Calculated properties

r2SCAN+rVV10 run on Cs4ZrO4 (cesium zirconium oxide) (P21/c), T = 300 K finished: cubic anharmonic force as a percentage of the harmonic force at classical thermal displacements = 21, Γ_4ph as a percentage of Γ_total for heat-carrying phonons = 17, percentage of lattice thermal conductivity from wave-like tunnelling = 46
HSE06 run on Mg2FeSbO6 (R3) finished: calculated minimum vertical gap between the valence and conduction bands = 3.96 eV, calculated band gap in the presence of spin-orbit coupling = 3.83 eV
r2SCAN run on Mg3Rh2IrIn3 (P-62m) finished: plasma energy = 4.82 eV, root-mean-square Fermi velocity = 5.94 ×10⁵ m/s, ρ_0 × λ = 13.1 ×10⁻¹⁶ Ω m², minimum plasma frequency = 3.83 eV, ω_p,max = 5.25 eV, best-axis ρλ = 11.4 ×10⁻¹⁶ Ω m²
PET-OMat-S (machine-learned potential) run on SrCaMgSe3 (C2/c) finished: lowest zone-centre optic mode frequency (negative when imaginary) = -69.21 cm⁻¹
r2SCAN run on Sr2Au3Al4Sb (strontium gold aluminum antimonide) (P-4m2) finished: 450 nm reflectance = 50 %, 550 nm reflectance = 51 %, 633 nm reflectance = 51 %, 650 nm reflectance = 53 %
PBEsol run on Mn3FeP2 (manganese iron phosphide) (Pm), substitutional Cr impurity at the Fe site (Cr_Fe), sublattice concentration 1/4 (remark: doubtful: it relaxed to a cell whose proportions differ from the given one's by over 8%) finished: N(E) within ~0.4 eV of E_F = 0.853 states/eV per atom, spin polarization near the Fermi level = 1.97 %, total spin magnetic moment of the cell = 0.933 Bohr magnetons, maximum spin magnetic moment on a single atom = 2.334 Bohr magnetons
r2SCAN+rVV10 run on AgCuSn2Te4 (Fmm2) finished: Sn 5p PDOS per atom integrated over occupied states = 2.2, Te 5s PDOS per atom integrated over occupied states = 1.8, centre of gravity of the occupied Te 5s states with respect to the Fermi energy = -11.60 eV, Te 5p PDOS per atom integrated over occupied states = 4.4, centre of gravity of the occupied Te 5p states with respect to the Fermi energy = -3.07 eV
r2SCAN run on intermetallic BaIrCuGa (R3m) finished: 450 nm reflectance = 50 %, 550 nm reflectance = 51 %, 633 nm reflectance = 55 %, 650 nm reflectance = 55 %
r2SCAN run on SrCdSi (strontium cadmium silicide) (P63/mmc) finished: lowest zone-centre optic mode frequency (negative when imaginary) = 73.19 cm⁻¹
HSE06 run on gallium germanium telluride (R-3m) finished: calculated band gap = 0.00 eV
PET-OMAD-S (machine-learned potential) run on Al2Se2Te (I41md) finished: mean atomic volume = 28.0 Å³/atom
r2SCAN+U+rVV10 run on K2TlCrBr6 (potassium thallium chromium bromide) (P21/c) finished: DOS effective mass m_d* of the conduction band = 9.6 m_e, conduction-band effective DOS at 300 K = 7.5e+20 per cm³, energy distance to the next-lowest conduction band with the same spin orientation = 0.00 eV, m_h* = 3.0 m_e, valence band DOS mass = 6.0 m_e, effective density of states at the valence band edge at 300 K = 3.7e+20 per cm³
r2SCAN+rVV10 with HSE06 band edges run on R-3m KLaO2(10-11) on a P42/mnm SnO2(100) substrate, lattice match 2 finished: valence band step from the substrate to the film = 2.51 eV, conduction band step from the substrate to the film = 4.78 eV
r2SCAN+rVV10 with HSE06 band edges run on Pm-3m KMgF3(100) on a Pm-3m BaSnO3(100) substrate, lattice match 4 finished: valence band step from the substrate to the film = -2.49 eV, conduction band step from the substrate to the film = 4.72 eV
r2SCAN with the coupling to phonons run on Sc4S3 (R-3m), spin-orbit: if heavy finished: γ (r2SCAN, with SOC correction if any) = 9.55 mJ/(mol K²)
r2SCAN run on intermetallic La3Pd2CuIn3 (P-62m) finished: λ = 0.44, partial λ of the lowest three phonon branches relative to λ_tot = 24 %, SC transition temperature (Tc) = 0.35 K, superconducting critical temperature T_c (anisotropic calculation) = 0.37 K, superconducting transition temperature from the McMillan formula = 0.40 K, Tc (Allen-Dynes) = 0.41 K
r2SCAN+rVV10 run on Na2LiTlBr4 (sodium lithium thallium bromide) (Cmcm) finished: energy above the hull (EAH) = 26 meV per atom, cohesive energy = 3.07 eV/atom, crystal density = 4.35 g/cm³, formation energy per atom including spin-orbit coupling = -1.522 eV/atom
r2SCAN run on MgOsB2 (magnesium osmium boride) (Pnma) finished: formation energy per atom = -0.18 eV/atom
r2SCAN run on Sr10Mg5W3Mo2O30 (I4/m) finished: net magnetization = 0.00 μ_B/atom
r2SCAN run on intermetallic YCo2Al3 (P6/mmm) (remark: metallic, and in good metals electrons carry most of the heat) finished: bulk/shear modulus ratio = 1.56, longitudinal sound velocity = 6.52 km s⁻¹, shear sound velocity = 3.83 km s⁻¹, average acoustic velocity = 4.25 km s⁻¹, Debye temp. = 505 K, glass limit of κ_lat = 1.3 W/(m K)
r2SCAN+rVV10 run on Ba6Zn6ZrS14 (I4/mcm), at 300 K finished: upper cut-off frequency enclosing 50% of the integrated spectral thermal conductivity κ(ω) = 35 cm⁻¹, upper cut-off frequency enclosing 90% of the integrated spectral thermal conductivity κ(ω) = 237 cm⁻¹
r2SCAN run on VFe4AlSi2 (R-3m), at 300 K finished: lattice contribution to the thermal conductivity = 52 W/(m K), lattice thermal conductivity κ_l in the absence of isotopic disorder = 57 W/(m K), κ_L at 100 nm grain size = 33 W/(m K), lattice thermal diffusivity α_L = 16 mm²/s, C_V/V = 3.22 MJ/(m³ K), heat-capacity-weighted anharmonic linewidth-to-frequency ratio in percent = 0.20
r2SCAN+rVV10 run on In3BiTe (indium bismuth telluride) (P21/m) finished: DOS at E_F = 0.024 per eV per atom
r2SCAN run on Y2FeAl3 (P63/mmc) finished: distance between the nearest iron and aluminum atoms = 2.69 Å, distance between the nearest yttrium and aluminum atoms = 3.16 Å